First-principles data

Formula & Symmetry & Functional & Result \\
\hline
CrMgF$_6$ & R$\bar{3}$ & r²SCAN+U & volume of the conventional unit cell (hexagonal axes) 288.0 Å³; number of formula units Z 3 \\
Nb3Te4 & P63/m & DFT-PBEsol & cell volume V 353.6 Å³; number of atoms in the cell 14 \\
AlSrGeH & P3m1 & DFT-r2SCAN & volume of the conventional unit cell (Z = 1) 77.68 Å³ \\
Cu$_4$Ru$_5$Nb$_3$ & Pmmm & MACE-MPA-0 (machine-learned potential) & volume of the conventional unit cell (12 atoms) 169.9 Å³ \\
PbSnGe$_2$ & Pmm2 & DFT-PBEsol & conventional cell volume 120.2 Å³; number of formula units Z 1 \\
IrCoRhAl4 & Amm2 & BEEF-vdW & unit cell volume (Z = 2) 203.1 Å³ \\
InHf$_2$C & R$\bar{3}$m & r²SCAN+rVV10 & unit cell volume (hexagonal axes) 208.7 Å³; number of formula units Z 3 \\
In$_2$TeS & Ima2 & DFT-PBEsol & volume of the conventional unit cell 443.4 Å³; number of formula units Z 4 \\
Au$_4$CuKS$_3$ & Ibam & r²SCAN+rVV10 & cell volume 790.9 Å³; number of atoms in the cell 36 \\
Nb$_3$HfCN$_2$ & Imm2 & DFT-PBEsol & volume of the unit cell (Z = 2) 171.6 Å³ \\
CaAg2GeS4 & I-42m & DFT-r2SCAN & volume of the unit cell 346.1 Å³; number of formula units Z 2 \\
C$_{17}$H$_{23}$ & P$\bar{3}$ & r²SCAN+rVV10 & unit-cell volume 678.4 Å³; number of formula units Z 2 \\
GaScO3 & R-3c & MACE-MPA-0 (machine-learned potential) & unit cell volume (hexagonal axes, 30 atoms) 360.0 Å³ \\
Bi2O3 & P42/n & DFT-r2SCAN & volume of the conventional unit cell 341.0 Å³; number of formula units Z 4 \\
LiNi2Sb & Fm-3m & SevenNet-0 (machine-learned potential) & cell volume V (16 atoms) 215.9 Å³; volume per atom 13.50 Å³ \\
Ni$_3$Pt & C2/m & MEAM (force field) & cell volume 191.5 Å³; number of formula units Z 4 \\
sphalerite ZnSe & - & DFT-r2SCAN & unit cell volume 182.0 Å³; number of atoms in the cell 8 \\
Na$_2$Zn$_3$Se$_4$O$_{12}$ & C2/c & HSEsol & unit cell volume 1177 Å³; number of atoms in the cell 84 \\
TaScO$_4$ & Cmmm & DFT-r2SCAN & unit cell volume 143.4 Å³; number of formula units Z 2 \\
BiLiCs$_2$Cl$_6$ & Fm$\bar{3}$m & CHGNet 0.3.0 (machine-learned potential) & unit cell volume 1243 Å³; number of atoms in the cell 40 \\
TaTiSi$_4$ & F222 & PET-OMat-S (machine-learned potential) & cell volume V (24 atoms) 346.7 Å³ \\
Al$_2$GaBiS$_6$ & C2/c & r²SCAN+rVV10 & unit cell volume (40 atoms) 975.6 Å³ \\
PdCs$_2$H$_2$ & I4/mmm & N12 & unit cell volume (10 atoms) 271.2 Å³ \\
InSnCl3 & R-3 & r²SCAN+rVV10 & unit-cell volume (hexagonal axes, Z = 6) 909.6 Å³; volume per atom 30.32 Å³ \\